According to DFT (r2SCAN), Hf(AsO$_{4}$)F in C2/m has a bulk over shear modulus of 2.21, a longitudinal sound speed of 5.76 km/s, a transverse sound speed of 3.06 km/s, a mean sound speed of 3.42 km/s, a Debye temperature of 435 K and a minimum lattice thermal conductivity of 1.2 W/(m K).

According to DFT (r2SCAN), YbTcRhSi$_{2}$ in I-4m2 has a sizes of spin moments (with spin-orbit coupling, Yb) of 0.20 μB.

At the r2SCAN+rVV10 level, Te$_{3}$SeO$_{8}$ in P-1 shows a layer electron affinity of 3.06 eV, a layer thickness between outermost nuclei of 9.58 Å, a layer spacing in the crystal of 11.17 Å and a shortest contact between layers of 3.06 Å.

According to r2SCAN+rVV10, NaIn2NpCl6 in C2/m has a volume of 29.4 Å³ per atom.

At the DFT (r2SCAN) level, WMo14Cr in P4/mmm shows a bulk modulus of 261 GPa.

According to r2SCANh, Mg8Nb7O23(SO4)N in Pm has a magnetic moment of 0.00 μB per atom.

At the DFT (r2SCAN) level, PbSc$_{2}$S$_{4}$ in Pnma shows an elastic constant (C44) of 47.8 GPa, an elastic constant (C55) of 33.5 GPa and an elastic constant (C66) of 32.2 GPa.

According to HSE12+SOC, Ta$_{3}$NbAl$_{4}$ in Pm has a calculated band gap of 0.00 eV.